First-principles data

* V5Mn2Zn3 [P4/mmm]: r2SCAN crystal density 6.73 g/cc, formation energy with respect to competing phases 99 meV per atom, E_coh per atom 3.47 eV atom⁻¹, density of states at the Fermi level 0.62 per eV per atom
* MnCrNbO6 [P42nm]: r2SCAN largest site-resolved magnetic moment 2.51 μB, saturation magnetisation μ_0M_s 0.00 T, energy gain of the FM state over the most stable alternative spin configuration -15 meV per magnetic atom
* Ag3InGa9 [C2/m]: r2SCAN Ag 4d PDOS at EF (states/eV/Ag atom) 0.062, In 5s PDOS at EF (states/eV/In atom) 0.15, In 5p PDOS at EF (states/eV/In atom) 0.27, Ga 4s PDOS at EF (states/eV/Ga atom) 0.11, Ga 4p PDOS at EF (states/eV/Ga atom) 0.30
* IrBiS [P213], -2.4% uniaxial strain along [001]: r2SCAN cell volume per atom 19.4 Å3/atom
* MgZnSi [P42/mmc], 1 + 1 superlattice: HSE06 cell volume per atom 19.1 Å3/atom
* Mg2NF(001) (I41/amd) on an InGaO3(11-20) (P63/mmc) substrate: r²SCAN+rVV10 W_sep 2.05 J m-2, shortest nearest-neighbour distance across the interface 2.04 angstrom, interface dipole barrier -0.94 eV
* BaNiSnSb [Cmcm]: LDA electronic density of states near the Fermi level (within about 0.2 eV) 0.496 states/eV per atom
* Al0.0625Ga0.9375N/Al0.375Ga0.625N on GaN(0001): HSE06 with spin–orbit coupling (remark: this method failed a lab check: barrier for holes) valence band offset of Al0.0625Ga0.9375N with respect to Al0.375Ga0.625N 0.191 eV